{"compound": "LaCo3NiZn", "space_group": "P-6m2", "method": "SCAN", "remark": "another spin order may be lower", "total spin moment per formula unit [μB]": 4.00}